First-principles data

- Cu2In2Te3S (C2, #5), (30-1) surface: r2SCAN+rVV10 surface energy per unit area 0.5 J/m²
- LaRu3Ni2 (P6/mmm, #191): PBEsol elastic stiffness constant C33 314.3 GPa, elastic stiffness constant C44 73.80 GPa, Poisson's ratio (Hill) 0.367, longitudinal wave velocity of the polycrystalline aggregate 5.247 km/s, transverse acoustic velocity v_T in polycrystalline form 2.407 km/s, Debye temperature Θ_D from the average sound velocity 323.0 K
- ZrB8 (Cm, #8): r2SCAN formation enthalpy -0.3 eV atom⁻¹
- La2Ir3AgGa4 (P-4m2, #115): r2SCAN formation enthalpy -0.7 eV atom⁻¹
- InSnBr2Cl (Imm2, #44), 119Sn Mössbauer parameters: r2SCAN+rVV10 Sn IS vs. CaSnO3 or SnO2 3.83 mm/s, quadrupole splitting (QS) at the Sn site 1.72 mm/s, EFG V_zz (Sn) -20.6 ×10²¹ V/m², EFG asymmetry parameter η at the Sn site 0.14
- HfAgZn2 (F-43m, #216): PBEsol density of states within about 0.2 eV of the Fermi energy 0.351 states/eV per atom, mean magnitude of the group velocity on the Fermi surface 6.853 10⁵ m/s, Hill-averaged shear modulus G_H 27.25 GPa, E_VRH 76.13 GPa, elastic stiffness constant C11 136.9 GPa, elastic stiffness constant C12 116.1 GPa
- ScAgP2Se6 (P-31c, #163), 2D sheet, 3 monolayers: r2SCAN+D3(BJ) cleavage energy 0.3 J/m²
- Ba2SrAl2As4 (C2/m, #12), T/K = 600: r2SCAN+rVV10 size of cubic forces relative to harmonic forces in per cent for classical thermal motion 27, percent 4-phonon contribution to τ⁻¹ of heat-carrying phonons 12, percentage of κ_lat carried by phonon coherences 10
- Zr4NiCu (Cmmm, #65): r2SCAN+rVV10 density of states within about 0.2 eV of the Fermi energy 0.762 states/eV per atom
- RbNaO (P4/nmm, #129), (100) surface, terminated by RbNaO over RbNaO: r2SCAN Δz of surface Rb (positive away from the slab center) 0.05 Å, Δz of surface Na (positive away from the slab center) 0.18 Å, Δz of surface O (positive away from the slab center) -0.25 Å
- La6PdAg5 (Cmmm, #65): r2SCAN (remark: metallic, and in good metals electrons carry most of the heat) B/G 3.57, longitudinal speed of sound 3.23 km/s, transverse elastic wave velocity v_t 1.46 km/s, average sound velocity 1.64 km/s, Debye temperature θ_D 163 K, theoretical minimum κ_L 0.38 W m-1 K-1
- SrPd2Al2 (I4/mmm, #139): r2SCAN plasma frequency 5.76 eV, r.m.s. Fermi speed 7.58 ×10⁵ m/s, ρλ 11.8 ×10⁻¹⁶ Ω m², lowest plasma frequency ω_p 3.72 eV, largest principal value of ω_p 6.55 eV, ρλ along the most favorable axis 9.09 ×10⁻¹⁶ Ω m²
- Li2Ga2Se3Te (C2): r2SCAN (remark: without LO-TO splitting) highest Γ-point phonon frequency 338 cm-1
- Si (C2/m), at 1 GPa: ωB97X computed energy gap 5.3 eV [lab value: Si (cubic, Fd-3m) at ambient pressure: band gap 1.12 eV (298 K)]
- SrSb2O4 (C2/m, #12): r2SCAN and r2SCAN+rVV10 highest infrared-active longitudinal optical mode frequency 752 cm-1
- CuFeO(PO4) (Pnma), (010) surface, ending in half a plane of Cu over O, from the bulk band edges: r2SCAN+U surface electron affinity 5.7 eV
- MnTaTe4 (C2/m, #12): r2SCAN with spin–orbit coupling spin contribution to the magnetization 0.28 T
- BaCa6Mg2 (C2/m, #12): r2SCAN plasma frequency 2.85 eV, r.m.s. Fermi speed 3.57 ×10⁵ m/s, ρλ 23.6 ×10⁻¹⁶ Ω m², lowest plasma frequency ω_p 2.71 eV, largest principal value of ω_p 2.99 eV, ρλ along the most favorable axis 21.9 ×10⁻¹⁶ Ω m²
- chalcopyrite CuBSe2, (101) surface, terminated by Se over B, from the bulk band edges: r2SCAN valence band maximum below the vacuum level 5.2 eV
- C11H12O2S2 (P21, #4): r2SCAN+rVV10 energy spacing of the two uppermost valence bands 0.00 eV
- KAgMgBr4 (P21/m, #11): r2SCAN+rVV10 CBM effective mass 0.36 m₀
- Ru2AuAl3, slab cut parallel to the (110) plane, roughly 11 angstroms thick, using the ordered phase's crystallographic axes: PBEsol work function φ 4.8 eV
- Sr2Zn3In5 (P-4m2, #115): r2SCAN formation enthalpy -0.4 eV atom⁻¹
- scheelite-type CaWO4, W_i defect: r2SCAN with HSE06 band edges (remark: further charges may be stable) no. of unpaired electrons for defect charge +4 0.00, no. of unpaired electrons for defect charge +3 1, no. of unpaired electrons for defect charge +2 0.00, no. of unpaired electrons for defect charge +1 1, no. of unpaired electrons for defect charge 0 0.00